ZrPd2 (I4/mmm, no. 139), constrained to the TiPd2 lattice | hybrid DFT (HSE06) | min. optical phonon freq. at Γ (imag. as negative) 176.6 cm^-1
C2H6N4O4PRb (Fdd2, no. 43) | r2SCAN+rVV10 and r2SCAN | maximum longitudinal piezoelectric stress coefficient 0.11 C/m2 | maximum longitudinal piezoelectric coefficient d33* 3.7 pC/N | largest shear piezoelectric modulus d 6.0 pC/N | hydrostatic piezoelectric strain coefficient (magnitude) 2.5 pC/N | maximum longitudinal piezoelectric voltage coefficient 92.9 mV m/N | max. thickness-mode k² 0.8 %
Ni5GaP (P4/mmm, no. 123) | DFT (r2SCAN) | elastic shear modulus 99.4 GPa | Young modulus 257 GPa | Poisson's coefficient ν 0.29 | ρ 8.31 g/cm³ | bulk modulus B 207 GPa | universal anisotropy 0.16
Cu2Al2Te3S (C2, no. 5), small hole polaron | r2SCAN+rVV10 (remark: no self-trapped carrier was found) | polaron self-trapping energy 0.00 eV
Li3BiTe (P4/nmm, no. 129) | r2SCAN+rVV10 | ρ 5.07 g/cm³ | energy above the convex hull of competing phases 42 meV per atom | E_coh 2.81 eV/atom | Fermi-level density of states 0.13 per eV per atom
Y2Ni3In5 (Cmc21) | DFT (r2SCAN) | volume 20 Å³/atom
BaSr3O4 (Cmmm), electrons | HSE06+SOC | peak relaxation-time-normalized power factor at 300 K 9.0 ×10¹⁰ W/(m K² s) | peak relaxation-time-normalized power factor at 600 K 28 ×10¹⁰ W/(m K² s) | peak relaxation-time-normalized power factor at 900 K 53 ×10¹⁰ W/(m K² s)
LaTmS3 (Pnma, no. 62) | DFT (r2SCAN) | hole effective mass along a 1.1 m_e | m*h,b 1.5 m_e | effective hole mass along the crystallographic c axis 2.9 m_e
skutterudite LaRu4P12 | r2SCANh | E_form -0.8 eV/atom
melilite-type Ba2MgGe2O7 | DFT (r2SCAN) | modulus of the magnesium nuclear quadrupole coupling e²Qq/h 7.65 MHz | Mg NQR frequency ν_NQR (highest line) 2.30 MHz | EFG tensor eigenvalue Vzz for Ge 9.04 ×10²¹ V/m² | EFG asymmetry parameter η at the Ge site 0.61 | modulus of the germanium nuclear quadrupole coupling e²Qq/h 42.8 MHz | Ge NQR frequency ν_NQR (highest line) 6.92 MHz
ZnAuF6 (P2_1/c, no. 14) | DFT (r2SCAN) | electron band mass 4.50 m_e
ZrSiS0.25Se0.75 (P4/nmm), random alloy | DFT (r2SCAN) | avg. NN spacing (Zr–S) 2.67 Å | avg. NN spacing (Zr–Se) 2.75 Å
Mg2Cd4AlGa (Amm2, no. 38), SL with (m, n) = (1, 1) | PET-OMAD-S (machine-learned potential) | volume 20 Å³/atom
FeCr2IrO8 (Cmmm) | r2SCAN+U | EFG tensor eigenvalue Vzz for Fe -4.43 ×10²¹ V/m² | EFG tensor eigenvalue Vzz for Cr -4.16 ×10²¹ V/m² | EFG asymmetry parameter η at the Cr site 0.23 | modulus of the chromium nuclear quadrupole coupling e²Qq/h 15.1 MHz | Cr NQR frequency ν_NQR (highest line) 7.61 MHz
ScAgSn (P-62m, no. 189) | r2SCAN+SOC (remark: The undoped crystal's own electrons and holes change the coefficient by 10 μV/K or more up to 10²¹ per cm³ at 300 K, up to 10²¹ at 600 K and up to 10²¹ at 900 K, and the second set's often at heavier doping and lower temperature too. Those values, of which some even have their sign reversed, hang on the overlap, and on giving electrons and holes the same relaxation time. r2SCAN can close a real gap. HSE06 gives these bands no gap) | intrinsic a-axis thermopower at 300 K 1 uV/K | intrinsic a-axis thermopower at 600 K 10 uV/K | intrinsic a-axis thermopower at 900 K 24 uV/K | intrinsic Seebeck coefficient along the c axis at 300 K -20 uV/K | intrinsic Seebeck coefficient along the c axis at 600 K -19 uV/K | intrinsic Seebeck coefficient along the c axis at 900 K -6 uV/K
BaHfS3 (C2/m) | r2SCAN+rVV10 | K/G 2.59 | longitudinal speed of sound 3.63 km/s | shear wave velocity 1.83 km/s | vm 2.06 km/s | Debye temperature TD 209 K | minimum lattice contribution to the thermal conductivity 0.47 W/(m K)
luzonite-type In0.25Ga0.75N, Ga vacancy | r2SCAN with HSE06 band edges (remark: further charges may be stable) | number of unpaired electrons in the +3 charge state 0.00 | number of unpaired electrons in the +1 charge state 0.00 | number of unpaired electrons in the 0 charge state 3 | number of unpaired electrons in the -1 charge state 2 | number of unpaired electrons in the -2 charge state 1
monoclinic HfO2 (P21/c), Al on Hf's site next to F on O's site | DFT (r2SCAN) | ΔE relative to the closest pair (lowest found, q = 0, d = 4.87 Å) 0.41 eV | ΔE relative to the closest pair (lowest found, q = 0, d = 4.98 Å) 0.45 eV
(111)-oriented Rb2SrCl4 surface (Pbam, no. 55) | DFT (r2SCAN) | surface formation energy 0.2 J m-2
Cs7TaO6 (Ibam, no. 72) | r2SCAN+rVV10 | ΔE_hull 0.0 meV per atom | E_coh 4.14 eV/atom | ρ 5.27 g/cm³ | DFT+SOC formation energy -1.936 eV/atom
beta-TeO2 (Pbca), at 2 GPa | r2SCAN+D3(BJ) | hole eff. mass (directional harmonic avg.) 0.789 m_e
HoMn6Sn6 (P6/mmm) | DFT (r2SCAN) | EFG tensor eigenvalue Vzz for Mn -3.87 ×10²¹ V/m² | EFG asymmetry parameter η at the Mn site 0.55 | modulus of the manganese nuclear quadrupole coupling e²Qq/h 30.9 MHz | Mn NQR frequency ν_NQR (highest line) 8.80 MHz
In6MoO12 (R-3, no. 148), substitutional C on the O site, Wyck. 18f, x/a = 0.02, y/b = 0.18, z/c = 0.88 | r2SCAN with HSE06 band edges | luminescence band width at 300 K for capture of a hole by the defect with charge +3 0.67 eV
CdSbO2F (P2_1/m, no. 11) | DD-r2SCANH+SOC | computed direct band gap 4.200 eV